| Crystal | Symmetry | Method | Cell volume (10 atoms) [Å³] | Volume per atom [Å³] |
|---|---|---|---|---|
| CsPbBr3 | P4/mbm | DFT-HSE06 | 412.9 | 41.29 |